When B19 WIr is calculated with a learned potential, quasi-harmonic to first order, on a structure that the potential relaxed and DFT didn't, the axial thermal expansivity (1/c)(dc/dT) at 300 K from an ML potential is 5.6 10⁻⁶/K.